Calculated properties

IrLa₂O₆Zn [P2₁/c, no. 14] | r2SCAN | rms displacement u_rms of Ir along [100] at T = 298 K 0.057 Å | b-axis RMS displacement of Ir at 298 K 0.058 Å | Ir c-axis RMS displacement at 298 K 0.058 Å | rms displacement u_rms of O along [100] at T = 298 K 0.086 Å | b-axis RMS displacement of O at 298 K 0.091 Å | O c-axis RMS displacement at 298 K 0.087 Å
NiP₂Se₆ [C2, no. 5] | r2SCAN+rVV10 shifted to the HSE06 gap | refractive index n at 18° from [100] (λ = 589 nm) 1.92 | refractive index n_b at 589 nm 2.30 | refractive index at 589 nm at 34° to the c axis 2.42
LaAu2O4 [C2/c] | r2SCAN | average Bader volume of La 17.8 Å^3 | average Bader volume of Au 16.7 Å^3 | average Bader volume of O 11.8 Å^3
CrB-type RuTh | r2SCAN | elastic tensor component C11 214 GPa | elastic tensor component C12 83.0 GPa | elastic tensor component C13 107 GPa | elastic tensor component C22 133 GPa | elastic tensor component C23 96.7 GPa | elastic tensor component C33 194 GPa